Computed values

Q: What does DFT-r2SCAN give for YFeAl4 [P21/m, #11]?
A: The average Bader charge of Y is 1.52 e, the average Bader charge of Fe is -3.27 e and the average Bader charge of Al is 0.44 e.

Task: estimate the DFT-r2SCAN result for Gd3Co2Ge4 [C2/m, #12].
Answer: maximum sphere-projected spin moment 7.15 Bohr magnetons

Task: estimate the r2SCAN with HSE06 band edges result for Mn on Cu's site in SrLuCuS3 [Cmcm] (remark: further charges may be stable).
Answer: unpaired electron number in the q = +1 state 5 and unpaired electron number in the q = 0 state 4

Q: What does RPBE give for Ni3GaSn2 [P6/mmm, #191]?
A: The RPBE-calculated ΔE_ads(H) − ΔE_ads(CO) is 0.98 eV.

Task: estimate the rVV10 result for a sheet of PtPd2Te3Se3 [R3] (2 layers).
Answer: cleaving energy 0.8 J/m²

Task: estimate the DFT (LDA) result for Lu2ScInGaN5 [Imm2, #44] (remark: doubtful: it includes the strain energy of another functional's geometry).
Answer: energy of mixing ΔE_mix (reference states: Sc3InGaN5 and Lu3InGaN5, both in space group Imm2) 7.229 meV per atom

Task: estimate the DFT-HSE06 result for Au4GeSb3 [Pm-3m, #221].
Answer: average DOS within approximately ±0.4 eV of the Fermi level 0.383 states/eV per atom

Q: What does r2SCAN+rVV10 give for MgHg2Te3 [Cmc21, #36] (remark: without LO-TO splitting)?
A: The highest-frequency Γ mode without LO–TO splitting is 255 1/cm.

Task: estimate the r2SCAN+rVV10 result for Sr4ZnGa [P4/mmm, #123].
Answer: shear modulus of elasticity 14.3 GPa, Young's modulus of elasticity 35.0 GPa, Poisson's ratio ν 0.22, theoretical density 3.66 g/cc, bulk modulus (K) 21.0 GPa and universal elastic anisotropy index 0.14

Q: What does r2SCAN+U shifted to the HSE06 gap give for CsBaCrO4 [P21/m, #11]?
A: The static index of refraction (electronic only) is 1.77, the electronic contribution to the dielectric constant is 3.12, the refractive index at 589 nm is 1.80, the long-wavelength refractive-index anisotropy is 0.040, the double refraction for 589 nm light is 0.039 and the direct absorption edge (α = 1 μm⁻¹) is 2.66 eV.

Task: estimate the DFT-r2SCAN result for TmWO4Cl [P-1, #2].
Answer: vibrational Helmholtz free energy at 50 K 62 meV per atom, vibrational Helmholtz free energy at 100 K 59 meV per atom, vibrational Helmholtz free energy at 200 K 45 meV per atom, vibrational Helmholtz free energy at 298 K 23 meV per atom, vibrational Helmholtz free energy at 600 K -81 meV per atom and vibrational Helmholtz free energy at 1000 K -275 meV per atom

Task: estimate the r2SCAN+rVV10 result for a Fm-3m SrO(100)/Fm-3m BaO(100) junction.
Answer: work of interfacial separation 0.42 J/m², minimum atom–atom distance between film and substrate 2.67 Å and interface dipole potential 0.15 eV

Task: estimate the r2SCAN+rVV10 shifted to the HSE06 gap result for rhombohedral C60 polymer (C) [R-3m].
Answer: theoretical offset of the absorption onset above the band gap 0.27 eV, direct absorption edge (α = 10 μm⁻¹) 1.72 eV, direct contribution to the absorption coefficient at 589 nm 5.1 per μm and η_max of an ideal 0.5 μm thick solar cell (direct transitions only) 23.9 %

Task: estimate the r2SCAN+U result for Ba2LaMoO6 (31-1) [C2/m, #12] (O-terminated, with O and O beneath).
Answer: half the trace of the surface stress tensor (tensile positive) 0.7 N/m

Task: estimate the DFT-r2SCAN result for LiNb3Rh4Bi4 [I-42m].
Answer: number of electrons in occupied 4d states per Nb atom 4.1, occupied Nb 4d band center relative to the valence band maximum -2.24 eV, number of electrons in occupied 4d states per Rh atom 8.4, occupied Rh 4d band center relative to the valence band maximum -2.84 eV, number of electrons in occupied 6s states per Bi atom 1.6 and occupied Bi 6s band center relative to the valence band maximum -11.41 eV

Task: estimate the r2SCAN with HSE06 band edges result for Al on Sn's site in Ca2PtSnO6 [P21/c] (in the growth that favours it most) (remark: further charges may be stable).
Answer: formation energy in the -1 charge state with the Fermi level at the valence band maximum 1.77 eV

Q: What does DFT-r2SCAN give for Co2TiIn [Pmma, #51] (remark: the magnetic order is undecided)?
A: The net spin moment is 0.6 μB per atom.

Q: What does DFT-r2SCAN give for ordered Hf0.5Zr0.5PtGa2 [Amm2, #38] (external pressure of 16 GPa)?
A: The cell volume per atom is 15 Å³/atom.

Task: estimate the DFT-HSE06 result for Y2ZnPtO6 [P21/c, #14].
Answer: theoretical E_gap 3.5 eV

Q: What does DFT-r2SCAN give for the point defect V(Se)^0 in ordered ZnTe0.125Se0.875 [F-43m, #216] (24g site at (0.5, 0.25, 0.25), under Se-rich conditions)?
A: The defect formation energy (no ionic relaxation) is 4.55 eV and the total moment difference (final − initial) is 0.0 Bohr magnetons.

Task: estimate the vdW-DF-C09 result for Pd3AuP8 [R-3, #148] (remark: doubtful: it includes the strain energy of another functional's geometry).
Answer: ΔHf -0.3 eV per atom

Task: estimate the DFT-r2SCAN result for Ti2VIn [P4/mmm, #123].
Answer: ΔHf -0.2 eV per atom

Task: estimate the DFT-r2SCAN result for Ba2Eu2ZnPtO8 [Pnma, #62].
Answer: effective mass of electrons 27.00 m₀

Q: What does r2SCAN shifted to the HSE06 gap give for ordered Rb0.5K1.5OsO3 [P-3, #147]?
A: The direct absorption edge (α = 1 μm⁻¹) is 3.24 eV, the theoretical offset of the absorption onset above the band gap is 0.02 eV, the direct absorption edge (α = 10 μm⁻¹) is 3.27 eV, the direct contribution to the absorption coefficient at 589 nm is 0.00 per μm and the η_max of an ideal 0.5 μm thick solar cell (direct transitions only) is 0.7 %.